First-principles data

DFT-r2SCAN run on Cu₃Hf₂Pd (P4mm) finished: Drude plasma frequency = 3.42 eV, RMS Fermi velocity = 4.58 ×10⁵ m/s, electrical resistivity times electron MFP = 21.5 ×10⁻¹⁶ Ω m², lowest plasma frequency ωp = 1.99 eV, largest intraband plasma frequency = 3.94 eV, ρ × λ (best axis) = 15.9 ×10⁻¹⁶ Ω m²
DFT-r2SCAN run on AgCuZn₆ (P6̄m2) finished: Drude plasma frequency = 8.40 eV, RMS Fermi velocity = 13.3 ×10⁵ m/s, electrical resistivity times electron MFP = 9.73 ×10⁻¹⁶ Ω m², lowest plasma frequency ωp = 8.38 eV, largest intraband plasma frequency = 8.45 eV, ρ × λ (best axis) = 9.29 ×10⁻¹⁶ Ω m²
DFT-r2SCAN run on Mo2C (P-31m) finished: Drude plasma frequency = 4.60 eV, RMS Fermi velocity = 3.97 ×10⁵ m/s, electrical resistivity times electron MFP = 9.88 ×10⁻¹⁶ Ω m², lowest plasma frequency ωp = 4.47 eV, largest intraband plasma frequency = 4.67 eV, ρ × λ (best axis) = 9.80 ×10⁻¹⁶ Ω m²
DFT-r2SCAN run on Si₆Ti₅V₅ (Amm2) finished: Drude plasma frequency = 1.41 eV, RMS Fermi velocity = 1.41 ×10⁵ m/s, electrical resistivity times electron MFP = 38.8 ×10⁻¹⁶ Ω m², lowest plasma frequency ωp = 1.06 eV, largest intraband plasma frequency = 1.62 eV, ρ × λ (best axis) = 30.9 ×10⁻¹⁶ Ω m²
DFT-r2SCAN run on As₂BaLaNi₂ (P3̄m1) finished: Drude plasma frequency = 3.16 eV, RMS Fermi velocity = 5.04 ×10⁵ m/s, electrical resistivity times electron MFP = 25.5 ×10⁻¹⁶ Ω m², lowest plasma frequency ωp = 0.76 eV, largest intraband plasma frequency = 3.83 eV, ρ × λ (best axis) = 17.4 ×10⁻¹⁶ Ω m²
r2SCAN+rVV10 run on LaAcCuSe4 (P21/m) finished: Drude plasma frequency = 3.02 eV, RMS Fermi velocity = 10.7 ×10⁵ m/s, electrical resistivity times electron MFP = 57.3 ×10⁻¹⁶ Ω m², lowest plasma frequency ωp = 0.09 eV, largest intraband plasma frequency = 5.23 eV, ρ × λ (best axis) = 19.1 ×10⁻¹⁶ Ω m²
DFT-r2SCAN run on LaNiPdSb2 (P4/nmm) finished: Drude plasma frequency = 3.46 eV, RMS Fermi velocity = 4.80 ×10⁵ m/s, electrical resistivity times electron MFP = 21.7 ×10⁻¹⁶ Ω m², lowest plasma frequency ωp = 2.58 eV, largest intraband plasma frequency = 3.82 eV, ρ × λ (best axis) = 17.8 ×10⁻¹⁶ Ω m²
DFT-r2SCAN run on AgInSc₄ (C2/m) finished: Drude plasma frequency = 3.26 eV, RMS Fermi velocity = 4.39 ×10⁵ m/s, electrical resistivity times electron MFP = 21.5 ×10⁻¹⁶ Ω m², lowest plasma frequency ωp = 2.26 eV, largest intraband plasma frequency = 4.22 eV, ρ × λ (best axis) = 13.2 ×10⁻¹⁶ Ω m²
DFT-r2SCAN run on Zr3Ni2IrZn3 (P-62m) finished: Drude plasma frequency = 3.33 eV, RMS Fermi velocity = 3.25 ×10⁵ m/s, electrical resistivity times electron MFP = 15.5 ×10⁻¹⁶ Ω m², lowest plasma frequency ωp = 3.28 eV, largest intraband plasma frequency = 3.41 eV, ρ × λ (best axis) = 14.7 ×10⁻¹⁶ Ω m²
DFT-r2SCAN run on GaIr₂Sr₂ (C2/c) finished: Drude plasma frequency = 2.66 eV, RMS Fermi velocity = 3.63 ×10⁵ m/s, electrical resistivity times electron MFP = 27.7 ×10⁻¹⁶ Ω m², lowest plasma frequency ωp = 2.24 eV, largest intraband plasma frequency = 3.10 eV, ρ × λ (best axis) = 22.9 ×10⁻¹⁶ Ω m²
r2SCAN+rVV10 run on SnBiAs2 (R-3m) finished: Drude plasma frequency = 7.60 eV, RMS Fermi velocity = 11.8 ×10⁵ m/s, electrical resistivity times electron MFP = 10.4 ×10⁻¹⁶ Ω m², lowest plasma frequency ωp = 7.39 eV, largest intraband plasma frequency = 7.99 eV, ρ × λ (best axis) = 9.47 ×10⁻¹⁶ Ω m²
DFT-r2SCAN run on LaNi2Sn2 (I4/mmm) finished: Drude plasma frequency = 4.53 eV, RMS Fermi velocity = 4.65 ×10⁵ m/s, electrical resistivity times electron MFP = 12.4 ×10⁻¹⁶ Ω m², lowest plasma frequency ωp = 4.27 eV, largest intraband plasma frequency = 5.01 eV, ρ × λ (best axis) = 10.8 ×10⁻¹⁶ Ω m²